{"compound": "Hf₄C₂AsP", "space_group": "#187", "method": "r²SCAN", "Drude plasma energy ħΩ_p [eV]": 4.43, "Fermi velocity v_F (rms) [×10⁵ m/s]": 5.26, "product of electrical resistivity ρ and carrier mean free path λ [×10⁻¹⁶ Ω m²]": 13.6, "smallest principal plasma frequency [eV]": 1.78, "maximum Drude plasma frequency [eV]": 5.28, "product of bulk resistivity and mean free path (ρ_0λ) along the optimal axis [×10⁻¹⁶ Ω m²]": 9.71}
{"compound": "Ge5Si4C", "space_group": "R3m", "system": "(11-20) surface, 3.8 Å film", "method": "r²SCAN", "average distance from each atom to its closest neighbor [angstrom]": 2.226, "slab thickness between the outermost nuclei [angstrom]": 3.366, "separation of the closest pair of atoms [angstrom]": 1.841}
{"compound": "LaCuSi", "space_group": "#187", "method": "r²SCAN", "calculated bandgap energy [eV]": 0.00}
{"compound": "V₂O₃", "space_group": "#2", "method": "r²SCAN+U", "⟨V_Bader⟩(V) [Å^3]": 8.0, "⟨V_Bader⟩(O) [Å^3]": 11.0}